First-principles data

## SnPb5Cd2Se2Te6 (Fmmm)
GGA-PBEsol results
cell volume V: 1925 Å³
number of formula units Z: 4